Computed values

r²SCAN run on N2 Ti1 Zn1 in I-42d, (102)-oriented surface, N2 Ti1 Zn1 termination above N2 Ti1 Zn1, from the bulk band edges finished: surface electron affinity (EA) = 2.79 eV
r²SCAN+rVV10 run on Bi2 S1 Se2 in R-3m, (0001)-oriented surface, Se termination above Bi, from the bulk band edges finished: surface electron affinity (EA) = 5.13 eV
r²SCAN run on Mg1 P4 Si2 Zn1 in I-4, (001)-oriented surface, a half layer of MgSi termination above 2 P, from the bulk band edges finished: surface electron affinity (EA) = 3.15 eV
HSE run on Ba1 F4 Ni1 in Cmc21, (010)-oriented surface, F termination above F and Ba, from the bulk band edges finished: surface electron affinity (EA) = 2.08 eV